First-principles data

monoclinic Al7BN8 in Cm, Cr-on-Al substitution (Cr_Al), Wyckoff position 4b at (0.34, 0.24, 0.17) / r2SCAN with HSE06 band edges / zero-phonon line (ZPL) for hole capture at q = 0 2.59 eV / average phonon energy for hole capture in charge state 0 77 meV / luminescence peak if a centre of charge 0 captures a hole radiatively 1.74 eV
triclinic Al11O15N in P1, 300 K / r2SCAN / 100 × F_cubic/F_harmonic at classical thermal displacements 12 / percentage contribution of four-phonon processes to the scattering of heat-carrying phonons 2 / 100 × κC/(κP + κC) 3
orthorhombic CoPt in Pmma / PBEsol / electron-phonon resistivity at 300 K 5.3 uOhm cm; vs experiment: CoPt (P4/mmm): resistivity 28 μΩ cm (298 K, commercial permanent-magnet alloy, 76.7 wt% Pt)
PbGeS3 in P21/c / r2SCAN+rVV10 / layer thickness between outermost atomic planes 7.26 Å / layer-to-layer distance in the crystal 6.99 Å / closest interlayer contact distance 3.45 Å